DFT results

Ga₃AsP₂ [#36]
functional: DFT (r2SCAN)
volume of the conventional unit cell: 505.0 Å³
number of formula units Z: 4
volume per atom: 21.04 Å³

ScSbSe₂S [#6]
functional: r2SCAN+D3(BJ)
cell volume: 252.2 Å³
number of formula units Z: 2

TcNiSi₂ [#4]
functional: DFT (r2SCAN)
unit cell volume (Z = 20): 985.6 Å³
volume per atom: 12.32 Å³

Zn2Si2P3Sb [C2]
functional: DFT (r2SCAN)
volume of the unit cell: 332.7 Å³
number of atoms in the cell: 16
volume per atom: 20.79 Å³

Ir₃Al [#221]
functional: DFT-PBEsol
cell volume (Z = 1): 55.77 Å³

KRe₂S₆ [#227]
functional: DFT-PBE
unit-cell volume (72 atoms): 1863 Å³

Ag₂TaNbO₆ [#146]
functional: DFT-PBEsol
volume of the unit cell (hexagonal axes): 359.3 Å³
number of formula units Z: 3

MoP [P63/mmc]
functional: DFT (LDA)
unit-cell volume: 55.67 Å³
number of atoms in the cell: 4

YIr₃B₂ [#191]
functional: hybrid DFT (HSE06)
unit cell volume (Z = 1): 79.17 Å³

HgZn₆Se₇ [#160]
functional: DFT-PBEsol
cell volume V (hexagonal axes): 977.4 Å³
number of atoms in the cell: 42

Ca₅N₂SeS [#8]
functional: vdW-DF3-opt2
unit cell volume (18 atoms): 376.8 Å³

tin(IV) sulfide [#14]
functional: rev-vdW-DF2
conventional cell volume: 324.7 Å³
number of formula units Z: 4

Al₂PAs [#156]
functional: GFN1-xTB (tight binding)
volume of the unit cell: 85.78 Å³
number of atoms in the cell: 4

WRhPt₃Ni [#63]
functional: DFT-PBEsol
volume of the unit cell (Z = 4): 339.0 Å³

Cd₆PtAg [#38]
functional: DFT-PBEsol
remark: doubtful: it relaxed to a cell whose proportions differ from the given one's by over 8%
volume of the unit cell (Z = 2): 319.2 Å³
volume per atom: 19.95 Å³

BaLi4Sb2 [R-3m]
functional: SCAN+rVV10
unit cell volume (hexagonal axes): 514.3 Å³
number of formula units Z: 3
volume per atom: 24.49 Å³

Co₃Sn₄ [#166]
functional: SevenNet-l3i5 (machine-learned potential)
cell volume V (hexagonal axes, Z = 3): 370.3 Å³

Ti₃PbB [#221]
functional: DFT (LDA)
conventional cell volume (5 atoms): 77.10 Å³

Hf₂Nb₂N₃ [#139]
functional: DFT (r2SCAN)
unit cell volume (Z = 2): 175.6 Å³
volume per atom: 12.55 Å³

W₃MoSe₄S₄ [#187]
functional: r2SCAN+D4
volume of the unit cell (12 atoms): 233.5 Å³

SnBrF [#19]
functional: r2SCAN+rVV10
unit-cell volume (12 atoms): 311.4 Å³
volume per atom: 25.95 Å³

RbK₂ZrTeBrF₄ [#107]
functional: DFT (r2SCAN)
cell volume V (20 atoms): 553.0 Å³
volume per atom: 27.65 Å³

TiWCo₄ [#216]
functional: EAM (force field)
unit-cell volume: 310.3 Å³
number of formula units Z: 4
volume per atom: 12.93 Å³

Na2SnGe [P1]
functional: DFT (r2SCAN)
cell volume (12 atoms): 313.6 Å³

Ba5SrTi4O14 [Amm2]
functional: DFT-PBEsol
volume of the unit cell: 664.7 Å³
number of formula units Z: 2
volume per atom: 13.85 Å³

type-I clathrate K₄Si₂₃
functional: HSE06+D3
unit cell volume: 1046 Å³
number of formula units Z: 2
volume per atom: 19.37 Å³

Ca3Sc3Ge2TaO14 [P321]
functional: DFT-PBEsol
cell volume V: 305.4 Å³
number of formula units Z: 1

Ce₂NdY₃N₆ [#12]
functional: DFT (r2SCAN)
unit cell volume: 374.6 Å³
number of atoms in the cell: 24

wolframite-type scandium orthotantalate
functional: DFT-PBE
volume of the conventional unit cell: 143.0 Å³
number of formula units Z: 2
volume per atom: 11.91 Å³

CsAuZnTe2 [Cmme]
functional: SevenNet-0 (machine-learned potential)
volume of the conventional unit cell: 744.0 Å³
number of formula units Z: 4
volume per atom: 37.20 Å³

TiFe₅Co₃ [#44]
functional: DFT-PBEsol
remark: doubtful
unit-cell volume: 203.2 Å³
number of atoms in the cell: 18

beta-HgS [F-43m]
functional: AM05
unit cell volume (8 atoms): 207.9 Å³